DFT results

Q: What does r2SCAN+U give for a (0 1 1)-oriented surface of triclinic Sr<sub>2</sub>Cr<sub>3</sub>O<sub>8</sub> (No. 2) (O termination above O and SrCr)?
A: The occupied surface-state energy relative to the VBM is 0.45 eV and the directionally averaged tensile surface stress is 0.6 N/m.

Task: estimate the r²SCAN result for cubic Ti<sub>3</sub>Mn<sub>4</sub>Sb (No. 229).
Answer: maximum on-site magnetic moment 2.84 μ_B, μ<sub>0M</sub> 0.58 T and absolute spin polarisation at the Fermi level 24 %

Task: estimate the r²SCAN result for Ti2NiPd (Pm).
Answer: maximum integrated spin magnetization within an atomic sphere 0.34 μ_B

Task: estimate the r²SCAN result for the (0001) surface of Mo3N3H (P-3m1).
Answer: work function φ 4.67 eV